DFT results

compound & symmetry & method & unit cell volume [Å³] & number of formula units Z & volume per atom [Å³] \\
\hline
CrTi6C4Al & P-6m2 & DFT (PBE) & 150.2 & 1 & 12.51 \\